DFT results

## Cs2TlCuBr4 (space group Cmcm)
r2SCAN+rVV10 results
electron occupation of the 5p subshell per cesium atom: 6.0
band center ε_5p − E_VBM of occupied Cs states: -7.89 eV
electron occupation of the 6s subshell per thallium atom: 1.9
band center ε_6s − E_VBM of occupied Tl states: -4.80 eV
electron occupation of the 6p subshell per thallium atom: 0.8
electron occupation of the 3d subshell per copper atom: 9.8

## ZnTlSb (space group Pnma)
r²SCAN results
r²SCAN bandgap excluding SOC: 0.29 eV

## perovskite dysprosium orthogallate (121)
r²SCAN results
specific surface energy: 1.46 J m⁻²

## HgCr4Se8 (space group F-43m)
HSE06 results
calculated E_gap: 0.00 eV

## Sn2PbSiO8 (space group Cmm2)
r²SCAN results
frequency of the lowest Γ-point optical mode (negative values denote imaginary frequencies): 89.35 cm⁻¹
mean κ_lat (T = 300 K): 16.06 W m-1 K-1
κl,avg (300 K, no isotope scattering): 16.32 W m-1 K-1

## InGaSe2 (space group Pmm2)
HSE06+D3(BJ) results
calculated widest gap in the density of states around EF: 1.416 eV
calculated E_LUMO − E_HOMO: 1.416 eV

## La3Rh8Au (space group R-3m)
r²SCAN results
B0: 150 GPa

## Sr4HfO6 (21-31) (space group R-3c)
r²SCAN results
specific surface energy: 1.03 J m⁻²

## Ti2RuAl (space group Immm)
GGA-PBEsol results
heat of formation: -0.50 eV atom⁻¹

## Ti4N3 (space group Cmmm)
r²SCAN results
dω_max/dP: 3.5 cm-1/GPa
−d ln ω_max/d ln V: 1.34
minimum phonon Gruneisen parameter with a low-frequency cutoff of 50 cm-1: 0.72
K: 239 GPa

## IrCuAl2 (space group P-6m2)
HSE06 results
B0: 152 GPa

## PbSn0.75Ti0.25O3/CaZrO3 on LaInO3(001)
a dielectric-dependent hybrid + SOC results
remark: this method failed a lab check: barrier for electrons
barrier height for electrons going from the first layer to the second layer: 1.759 eV

## LuInCl2Br4 (space group C2)
r²SCAN results
remark: doubtful: it includes the strain energy of another functional's geometry
heat of formation: -1.77 eV atom⁻¹

## BPS4 (space group I222)
r2SCAN+rVV10 results
zz component of the S electric-field-gradient tensor in its principal axis system: 17.3 ×10²¹ V/m²
ηQ(S): 0.91
unsigned quadrupole coupling constant (QCC) of S: 29.1 MHz
highest-frequency S NQR line: 16.4 MHz

## chalcopyrite MgGeAs2(001) covered by tetragonal FePt(001)
r2SCAN+rVV10 with HSE06 band edges results
remark: this method failed a lab check: a barrier's change between two metals on one substrate
Ec − EF at the interface: 1.38 eV
EF − Ev at the interface: 0.13 eV

## SrMgPt2Si2 (space group P-3m1)
PET-OMAD-S (machine-learned potential) results
B0: 93 GPa